Calculated properties

According to DFT (r2SCAN), Sc$_4$SiSe$_2$S in P2/m has a per-atom electron population of the occupied Sc(3d) states of 1.9, a mean energy of the filled scandium 3d states measured from the Fermi level of -3.12 eV, a per-atom electron population of the occupied Si(3p) states of 3.4, a mean energy of the filled silicon 3p states measured from the Fermi level of -2.30 eV, a per-atom electron population of the occupied Se(4p) states of 4.8 and a mean energy of the filled selenium 4p states measured from the Fermi level of -4.73 eV.

At the DFT (r2SCAN) level, Zr$_3$NiIr$_2$InGa$_2$ in Amm2 shows a per-atom electron population of the occupied Ga(4p) states of 2.4 and a mean energy of the filled gallium 4p states measured from the Fermi level of -3.03 eV.

At the DFT (r2SCAN) level, LaNi$_5$Si$_3$ in Cmcm shows a per-atom electron population of the occupied Si(3p) states of 3.1 and a mean energy of the filled silicon 3p states measured from the Fermi level of -3.95 eV.

At the DFT (r2SCAN) level, PbScO$_2$F in P4mm shows a per-atom electron population of the occupied O(2p) states of 5.0, an occupied O 2p band center relative to the valence band maximum of -2.00 eV, a per-atom electron population of the occupied F(2p) states of 5.6 and an occupied F 2p band center relative to the valence band maximum of -4.61 eV.

At the DFT (r2SCAN) level, Sc3PdAl3Si2 in P-62m shows a per-atom electron population of the occupied Sc(3d) states of 1.9, a mean energy of the filled scandium 3d states measured from the Fermi level of -2.31 eV, a per-atom electron population of the occupied Pd(4d) states of 9.3, a mean energy of the filled palladium 4d states measured from the Fermi level of -4.54 eV, a per-atom electron population of the occupied Al(3p) states of 2.4 and a mean energy of the filled aluminum 3p states measured from the Fermi level of -3.94 eV.

At the r2SCAN+rVV10 level, CIPS (copper indium phosphorus sulfide) in Cc shows a per-atom electron population of the occupied S(3p) states of 4.5 and an occupied S 3p band center relative to the valence band maximum of -2.87 eV.

According to DFT (r2SCAN), platinum dialuminide in Pnma has a per-atom electron population of the occupied Pt(5d) states of 9.0, a mean energy of the filled platinum 5d states measured from the Fermi level of -4.89 eV, a per-atom electron population of the occupied Al(3p) states of 2.1 and a mean energy of the filled aluminum 3p states measured from the Fermi level of -4.80 eV.

According to DFT (r2SCAN), lanthanum ytterbium oxide perovskite has a per-atom electron population of the occupied Yb(4f) states of 13, an occupied Yb 4f band center relative to the valence band maximum of -1.49 eV, a per-atom electron population of the occupied O(2p) states of 4.8 and an occupied O 2p band center relative to the valence band maximum of -2.47 eV.